Formula & Symmetry & Functional & Remark & Result \\
\hline
MgTi2O2(PO4)2 & P21/c & DFT-r2SCAN & - & unit-cell volume (Z = 2) 347.4 Å³ \\
Sr2Pd6ZnAs & C2/m & DFT-r2SCAN & - & volume of the unit cell (20 atoms) 415.8 Å³ \\
NiGaSe2 & Pmn21 & DFT-r2SCAN & - & cell volume V (Z = 2) 167.4 Å³ \\
Cd4ZnSe2S3 & P1 & PET-OMat-S (machine-learned potential) & - & conventional cell volume (10 atoms) 262.2 Å³ \\
MoNiAl2 & P4mm & PET-OMat-S (machine-learned potential) & - & conventional cell volume 56.74 Å³; number of atoms in the cell 4 \\
K3Eu2TaO6 & C2/m & DFT-PBE & - & conventional cell volume (Z = 2) 394.1 Å³ \\
SnGe3S4 & Pm & PET-OMat-S (machine-learned potential) & - & volume of the unit cell 180.1 Å³; number of atoms in the cell 8 \\
Al3Sb2Se & Immm & SG4 & - & cell volume V 259.1 Å³; number of formula units Z 2 \\
YGaN2 & P3m1 & DFT-PBEsol & - & conventional cell volume 142.1 Å³; number of formula units Z 3; volume per atom 11.85 Å³ \\
CuZn2Ga & P63/mmc & DFT-PBEsol & - & cell volume 114.1 Å³; number of formula units Z 2 \\
monoclinic zinc diarsenide & - & DFT-r2SCAN & - & volume of the unit cell 558.0 Å³; number of formula units Z 8; volume per atom 23.25 Å³ \\
Ca2ZnAl7 & P4mm & DFT-r2SCAN & - & conventional cell volume 202.9 Å³; number of formula units Z 1 \\
HfCuSn & P63/mmc & r2SCAN-L & - & unit cell volume (6 atoms) 109.5 Å³ \\
Zr4IrZn3 & Pmmm & PET-MAD-S 1.6 (machine-learned potential) & doubtful: it relaxed to a cell whose proportions differ from the given one's by over 8% & cell volume 144.9 Å³; number of formula units Z 1; volume per atom 18.12 Å³ \\
NbIBr3 & Immm & r2SCAN+rVV10 & - & cell volume V 626.8 Å³; number of atoms in the cell 20 \\
stannic sulfide (SnS2) & Fd-3m & MACE-MPA-0 (machine-learned potential) & - & volume of the unit cell (48 atoms) 1145 Å³ \\
K2Te & Fm-3m & DFT-r2SCAN & - & cell volume 547.8 Å³; number of atoms in the cell 12; volume per atom 45.65 Å³ \\
HfMo3N4 & P-3m1 & DFT-PBEsol & - & volume of the conventional unit cell 81.67 Å³; number of formula units Z 1; volume per atom 10.21 Å³ \\
Ag2B2Te3Se & C2 & DFT-r2SCAN & - & cell volume 365.1 Å³; number of formula units Z 2 \\
K2MgSnS4 & I-42m & GAM & - & unit-cell volume 423.7 Å³; number of atoms in the cell 16 \\
Ca3Au7Si4 & C2/m & DFT-r2SCAN & - & cell volume V (Z = 2) 535.4 Å³; volume per atom 19.12 Å³ \\
LiSr3Al & Cmcm & r2SCAN+rVV10 & - & conventional cell volume 744.2 Å³; number of atoms in the cell 20; volume per atom 37.21 Å³ \\
BaBiAs & P21/m & r2SCAN+SOC & - & cell volume (6 atoms) 205.3 Å³ \\
BaSrCu2Ga2 & P-3m1 & DFT-PBEsol & - & unit-cell volume 145.8 Å³; number of formula units Z 1 \\
magnesium germanium diphosphide (MgGeP2) & I-42d & DFT-r2SCAN & - & unit cell volume 352.9 Å³; number of formula units Z 4; volume per atom 22.05 Å³ \\
Y5Ir19Si12 & P-62m & DFT-r2SCAN & - & cell volume 558.0 Å³; number of atoms in the cell 36 \\
Ti3NbN4 & Pm-3m & GAM & - & cell volume 80.02 Å³; number of atoms in the cell 8 \\
SbAlPAs & P-4m2 & DFT (LDA) & - & volume of the unit cell (Z = 2) 202.6 Å³; volume per atom 25.33 Å³ \\
YMnCo4 & P63mc & DFT-r2SCAN & - & cell volume V (Z = 2) 167.9 Å³ \\
LaCuSTe & P21/c & CHGNet 0.3.0 (machine-learned potential) & - & unit cell volume 383.0 Å³; number of formula units Z 4 \\
Ta3O8 & Pmma & r2SCANh & - & volume of the unit cell 587.0 Å³; number of atoms in the cell 44 \\
Mn2CoCd & F-43m & SevenNet-0 (machine-learned potential) & not the ground state & unit cell volume (16 atoms) 237.8 Å³ \\